MgNi5As3 in Cmcm by DFT-r2SCAN -> formation energy -0.30 eV/atom